According to HSE06+D3, monoclinic Ag2MoI4O14 [C2/c] has a unit-cell edge length a of 12.433 Å, a b-axis length of 5.667 Å, a lattice constant c of 17.380 Å and a lattice parameter β of 99.54 deg.

According to DFT (PBEsol), rhombohedral Cd3Al2Te6 [R3] (in the unit cell of Zn3Al2Te6) has a lowest optical-branch frequency at the BZ center (negative for an imaginary mode) of 24.94 cm^-1, a mean clamped-ion dielectric constant of 8.956, a direction-averaged n(0) of 2.993 and a birefringence Δn (n_e − n_o) of 0.165.

At the r2SCAN+rVV10 level, C13H9ClOS [P21] shows a ΔE(VB1–VB2) of 0.00 eV.

According to r2SCAN meta-GGA, tetragonal Ba2Zn2AsSbF2 [P4mm] (uniaxial strain ∥ [100]: -1%) (remark: doubtful: the k-mesh, or the interpolation on it, may be too coarse) has a lowest optical-branch frequency at the BZ center (negative for an imaginary mode) of -52.97 cm^-1.